At the r2SCAN+rVV10 with HSE06 band edges level, Sb on S's site in Sb2S3 (space group P-1) (site 2i at 0.28 0.43 0.61) shows an emission width at 300 K (hole capture at charge -1) of 0.36 eV. In experiments on Na3P (hexagonal, P63/mmc), the density is 1.74 g/cm³ (calculated density). According to r2SCAN, Na3P (space group P63cm) has an energy above hull of 0.0 meV/atom, a cohesive energy of 2.12 eV/atom and a density of 1.80 g/cm³. According to PET-OMAD-S (machine-learned potential), HfPt7 (space group Fm-3m, #225) has a formation energy of -0.5 eV/atom. According to r2SCAN, Mg3Cu8Ag (space group P3m1) has a reflectance (450 nm) of 67 %, a reflectance (550 nm) of 72 %, a reflectance (633 nm) of 80 % and a reflectance (650 nm) of 82 %. According to r2SCAN+rVV10, KLiY2Cl8 (space group P2/m) has a distance to the next valence band of 0.00 eV. At the r2SCAN+rVV10 level, CrS2 (chromium disulfide) (space group R3m, #160) (temperature: 300 K) shows a median speed (heat carriers along the worst direction) of 1.4 km/s and a median lifetime (heat carriers along the worst direction) of 63 ps. At the r2SCAN level, Y3PtAl3Sn2 (space group P-62m) shows a field gradient Vzz (Y) of 1.19 ×10²¹ V/m², a field gradient Vzz (Al) of -1.75 ×10²¹ V/m², a field gradient's asymmetry (Al) of 0.20, a quadrupole coupling size (Al) of 6.20 MHz and a highest NQR line (Al) of 1.85 MHz. At the r2SCAN+rVV10 with HSE06 band edges level, O on P's site in K2AuP (space group Cmcm) (in the growth that favours it most) shows a formation energy with Fermi level at valence band top (charge +1) of 1.63 eV. Measurements on UB12 (Fm-3m) find a formation enthalpy of -433.2 kJ/mol (298 K). According to HSE06, UB12 (uranium dodecaboride) (space group Fm-3m, #225) has a formation energy of -0.3 eV/atom. According to r2SCAN, LaY2Co6 (space group P6/mmm, #191) has a states at the Fermi level per eV per atom of its element (La 5d) of 0.20, a states at the Fermi level per eV per atom of its element (La 4f) of 0.031, a states at the Fermi level per eV per atom of its element (Y 4d) of 0.16 and a states at the Fermi level per eV per atom of its element (Co 3d) of 0.22. According to r2SCAN, Sc2CoInC (space group P4/mmm, #123) has a unscreened plasma energy of free electrons of 2.91 eV, a lowest plasmon of 14.39 eV, a sunlight absorbed by an opaque piece of 48 %, a daylight through a 10 nm film of 26 % and a mean interband ε2 from 800 to 2500 nm of 25. According to r2SCAN+rVV10, ScPSe4 (space group C2/m, #12) (temperature: 600 K) has a lattice thermal conductivity of 0.92 W/(m K), an isotopically pure lattice thermal conductivity of 0.93 W/(m K), a lattice thermal conductivity in 100 nm grains of 0.81 W/(m K), a lattice thermal diffusivity of 0.59 mm²/s, an isochoric heat capacity of 1.57 MJ/(m³ K) and a heat capacity weighted anharmonic linewidth percent of frequency of 3.8. At the r2SCAN level, Cu5Sn2S7 (space group C2, #5) shows an elastic constant (C46) of -0.2 GPa. At the r2SCAN+rVV10 with HSE06 band edges level, the Al_Si defect in Hg2GeSiAs4 (space group I-4, #82) (in the growth limit that most favours this defect) shows a formation energy with Fermi level in mid gap of 0.49 eV. According to vdW-DF-C09, Ba2V2O7 (barium divanadate) (space group C2/m, #12) has a volume of 17 Å³/atom. At the r2SCAN+rVV10 level, amorphous Si–H (50 at.% Si and 50 at.% H, density 2.073 g/cm³) (remark: a learned potential made the glass) shows a mean Born charge (H) of -0.60 e and a mean Born charge (Si) of 0.60 e. According to r2SCAN, YSc (space group P-3m1, #164) has a site moments (Y) of 0.36 μB and a site moments (Sc) of 0.44 μB. At the r2SCAN level, MoRh6Pd (space group P4/mmm, #123) shows a wavelength (dip in reflectance) of 420 nm and a reflectance (dip in reflectance) of 73 %. According to HSE06+D3(BJ), InGaTe3 (space group Cmc21, #36) has a lowest optical phonon at the zone centre (negative if imaginary) of 28.38 cm⁻¹. According to r2SCAN + SOC, holes in YBS3 (space group P21/c) has a Seebeck coefficient at 600 K (doping 1e+18 per cm³) of 705 μV/K, a Seebeck coefficient at 600 K (doping 1e+19 per cm³) of 507 μV/K, a Seebeck coefficient at 600 K (doping 1e+20 per cm³) of 311 μV/K and a Seebeck coefficient at 600 K (doping 1e+21 per cm³) of 136 μV/K. According to r2SCAN shifted to the HSE06 gap, RbLi4NbO5 (space group P-1) has a refractive index at 589 nm (at 26° from c) of 1.85, a refractive index at 589 nm (at 35° from b) of 1.88 and a refractive index at 589 nm (at 8° from a) of 1.90. According to r2SCAN+rVV10, C14H14N4O2 (space group P21/c, #14) has an energy above hull of 187 meV/atom, a cohesive energy of 5.02 eV/atom and a density of 1.49 g/cm³. At the HSE06 level, the GeSiS4 (110) surface (space group I-4, #82) (outermost layer S, subsurface SiS2, from the bulk band edges) shows a surface ionization energy of 7.6 eV. According to r2SCAN+rVV10, the Ge2TeSe (100) surface (space group Pmc21, #26) (outermost layer GeSe, subsurface GeTe and, on the other side, outermost layer GeTe, subsurface GeSe) has a mean surface energy of 0.40 J/m² and a mean tensile surface stress averaged over directions of 0.5 N/m. According to r2SCAN, the V_Pr[0] defect in Pr2Zn6Ge3 (space group P-62m, #189) (praseodymium-rich environment) has a formation energy of 3.4 eV. At the r2SCAN level, amorphous Fe78B13Mo9 (remark: a learned potential made the glass) shows a density of 7.76 g/cm³. According to r2SCAN, Hf4RhIr2 (space group R-3m, #166) (remark: metallic, and in good metals electrons carry most of the heat) has a bulk over shear modulus of 2.88, a longitudinal sound speed of 4.20 km/s, a transverse sound speed of 2.05 km/s, a mean sound speed of 2.30 km/s, a Debye temperature of 256 K and a minimum lattice thermal conductivity of 0.65 W/(m K). According to r2SCAN, BaSrZnGe (space group F-43m) has a shear modulus of 23.5 GPa, a Young's modulus of 56.7 GPa, a Poisson ratio of 0.21, a density of 4.88 g/cm³, a hydrostatic bulk modulus of 32.3 GPa and a universal anisotropy index of 0.03. According to r2SCAN+rVV10, YAgBi2 (space group P4/nmm, #129) has a field gradient Vzz (Y) of 0.75 ×10²¹ V/m², a field gradient's asymmetry (Y) of 0.00, a field gradient Vzz (Ag) of 0.18 ×10²¹ V/m² and a field gradient's asymmetry (Ag) of 0.00. According to r2SCAN, Ga2Se2S (space group Cc, #9) (remark: signs depend on the cell's orientation) has a Pockels coefficient (r33) of 5.54 pm/V, a Pockels coefficient (r13) of -2.88 pm/V, a Pockels coefficient (r51) of -1.70 pm/V, a Pockels coefficient (r23) of -1.51 pm/V, a Pockels coefficient (r42) of -1.08 pm/V and a Pockels coefficient (r11) of 0.98 pm/V. At the PET-MAD-S 1.6 (machine-learned potential) level, Zn2ZrO4 (space group Fd-3m, #227) shows a bulk modulus of 167 GPa. According to r2SCAN with HSE06 band edges, Sn vacancy in Cd2SnSiP4 (space group I-4) (remark: further charges may be stable) has a unpaired electrons (charge +2) of 0.00, a unpaired electrons (charge +1) of 1, a unpaired electrons (charge 0) of 0.00, a unpaired electrons (charge -3) of 1 and a unpaired electrons (charge -4) of 0.00.